First-principles data

Q: What does r2SCAN+rVV10 shifted to the HSE06 gap give for triclinic C<sub>24</sub>H<sub>16</sub>Au<sub>2</sub>N<sub>8</sub>Pt (P-1)?
A: The 589 nm refractive index along an indicatrix axis inclined at 6° to a is 1.78, the refractive index at 589 nm at 14° to the c axis is 2.14 and the refractive index n for 589 nm light polarised nearly perpendicular to (010) is 2.35.

Task: estimate the r2SCAN+rVV10 shifted to the HSE06 gap result for Mg(H2SO4)2(HSO4)2 (P21/c).
Answer: refractive index at 589 nm at 48° to the c axis 1.52, refractive index n<sub>b</sub> at 589 nm 1.57 and 589 nm refractive index along an indicatrix axis inclined at 33° to a 1.58